Calculated properties

At the B1WC level, InGaAlVAs4 (space group Pm) shows a magnetic moment of 0.2 μB/atom.
According to DFT (r2SCAN), RhPdSn2 (space group Pmc21) has a calculated band gap with spin-orbit coupling of 0.00 eV.
At the DFT (r2SCAN) level, NaAu2Tl (021) (space group Cmcm) (remark: perhaps lowered by a distortion) shows a surface energy of 0.3 J/m2.
According to HSE06 + SOC, free holes in WMoSeS3 (space group P3m1) has a Seebeck coefficient at 900 K (doping 1e+18 per cm³) of 605 μV/K, a Seebeck coefficient at 900 K (doping 1e+19 per cm³) of 435 μV/K, a Seebeck coefficient at 900 K (doping 1e+20 per cm³) of 244 μV/K and a Seebeck coefficient at 900 K (doping 1e+21 per cm³) of 102 μV/K.
According to SCAN+rVV10, InAlS2Se (space group Cmc21) has a calculated band gap of 2.1 eV.
At the DFT (r2SCAN) level, Nb14WIn (space group P4/mmm) (remark: metallic, and in good metals electrons carry most of the heat) shows a bulk over shear modulus of 5.28, a longitudinal sound speed of 4.90 km/s, a transverse sound speed of 1.90 km/s, a mean sound speed of 2.16 km/s, a Debye temperature of 245 K and a minimum lattice thermal conductivity of 0.70 W/(m K).
According to DFT (r2SCAN), Er2Mg2Ru (space group I4/mmm) has a density of 6.97 g/cm³, an energy above competing phases of -5 meV/atom and a states at Fermi level of 0.46 per eV per atom.
At the DFT (r2SCAN) level, Ru2Sn3 (space group P-4c2) shows an absorption of a small sphere in water (400 to 700 nm) of 9.1 μm²/μm³ and an absorption of a small sphere in water (700 to 1350 nm) of 2.2 μm²/μm³.
At the r2SCAN+rVV10 level, the random-alloy phase of CdGe0.65Sn0.35As2 (space group I-42d) shows a formation energy of -0.1 eV/atom.
At the r2SCAN+U level, Na2CoU2(C2O4)6·4H2O (space group P-1) shows a site moments (Co) of 2.65 μB and a site moments (U) of 1.75 μB.
At the hybrid DFT (HSE06) level, the Zr_Tb defect in TbTaO4 (space group C2/c) (remark: 4f levels left out) shows a transition level above valence band (+1/0) of 4.99 eV, a transition level below conduction band (+1/0) of 0.71 eV and a transition level above valence band (0/-1) of 5.34 eV.
At the DFT (r2SCAN) level, rorisite (CaClF) (T = 300 K) shows a median speed (heat carriers along the worst direction) of 1.7 km/s and a median lifetime (heat carriers along the worst direction) of 2.2 ps.
At the r2SCAN+rVV10 level, Sn3SeS3 (space group P21/m) shows a states at the Fermi level per eV per atom of its element (Sn 5s) of 0.017, a states at the Fermi level per eV per atom of its element (Sn 5p) of 0.006, a states at the Fermi level per eV per atom of its element (Se 4p) of 0.014 and a states at the Fermi level per eV per atom of its element (S 3p) of 0.020.
At the DFT (r2SCAN) level, SrCaMg2Cu4 (space group P4/mmm) (2 + 2 superlattice) (remark: doubtful: differences from other cells or methods may come from unequal k-meshes, smearings or other settings) shows a lattice constant a of 3.450 Å and a lattice constant c of 26.52 Å.
According to DFT (r2SCAN), Mn6In2N (space group P4/mmm) has a magnetic moment of 2.4 μB/atom.
At the DFT (r2SCAN) level, Ce4N2Se3 (space group C2/c) (T = 300 K) shows a frequency below which heat is carried in 100 nm grains (50%) of 51 cm-1 and a frequency below which heat is carried in 100 nm grains (90%) of 134 cm-1.
According to DFT (r2SCAN), Rh8SnSb2 (space group Immm) has an elastic constant (C44) of 103 GPa, an elastic constant (C55) of 90.4 GPa and an elastic constant (C66) of 109 GPa.
When Li2CO3 (C2/c) is measured, the formation enthalpy is -1215.9 kJ/mol (298 K). At the HSE06+D3 level, zabuyelite (Li2CO3) shows a formation energy of -2.0 eV/atom.
At the DFT (r2SCAN) level, TiPtZn (space group P-62m) shows a width of hyperbolic range of 0.00 eV and a mean interband ε2 from 800 to 2500 nm of 34.
At the r2SCAN+rVV10 shifted to the HSE06 gap level, K3HCl2 (space group Immm) shows a refractive index at long wavelengths of 1.56, an electronic permittivity of 2.42, a refractive index at 589 nm of 1.58, a birefringence at long wavelengths of 0.005, a birefringence at 589 nm of 0.007 and a Abbe number of 33.
At the DFT (r2SCAN) level, LaIrCuGe2 (space group I-4m2) shows an electrons per atom (filled shells, La 5d) of 2.2, a band centre from the Fermi level (filled shells, La 5d) of -2.70 eV, an electrons per atom (filled shells, La 4f) of 0.2, a band centre from the Fermi level (filled shells, La 4f) of -2.02 eV, an electrons per atom (filled shells, Ir 5d) of 8.1 and a band centre from the Fermi level (filled shells, Ir 5d) of -2.92 eV.
At the DFT (r2SCAN) level, Zr5Al2C3 (space group R-3m) shows an interband ε2 (3 eV) of 14 and an interband ε2 (5 eV) of 9.6.
At the r2SCAN + SOC level, CoAuS2 (space group R-3m) shows a valence spin splitting of 0.00 meV, a valence spin splitting coefficient α of 0.00 eV Å, a conduction spin splitting of 0.00 meV and a conduction spin splitting coefficient α of 0.00 eV Å.
According to DFT (r2SCAN), Y3Ru4Ge13 (100) (space group Pm-3n) (top layer YGe2 (out of Y2Ge5), then 2 Ge) has a work function of 3.9 eV.